crystal, symmetry, theory, mean interband ε″ (800–2500 nm)
Zn3SnSb3, R-3, r2SCAN+rVV10, 29
ZnGaSb2, I-42d, r2SCAN+rVV10, 9.4
RhAl4Ge, I41/amd, r2SCAN, 12
Y2Ir5AlB2, P4/mbm, r2SCAN, 22
Sr2AuSi2, C2/m, r2SCAN, 14
YNi2Ga5, Immm, r2SCAN, 28
ZrGaSi, Cmcm, r2SCAN, 23
Mo2Zn9Al3, P-3m1, r2SCAN, 13
SrNi9P5, P63/mmc, r2SCAN, 26
RhRuSe4, P21/c, r2SCAN, 12
CaLaPdSi2, C2/m, r2SCAN, 22
Cu6Ag, I4/mmm, r2SCAN, 4.0
Hf2Bi, C2/m, r2SCAN, 22
YTiIr2Al, I-4m2, r2SCAN, 35
Sc4PtCu3, R-3m, r2SCAN, 30
ScIr2Si, Cmcm, r2SCAN, 40